DFT results

Task: estimate the r2SCAN, Reuss's bound at 300 K result for Al2MnNi (Pmma, #51).
Answer: Reuss bulk modulus at 300 K by r2SCAN 112.3 GPa

Task: estimate the r2SCAN, Reuss's bound at 300 K result for yttrium barium copper oxide (Pmmm, #47).
Answer: Reuss bulk modulus at 300 K by r2SCAN 107.1 GPa
Measurements on Ba2YCu3O7 (Pmmm) find a bulk modulus of 125 GPa (adiabatic; optimal oxygen content, O7-δ).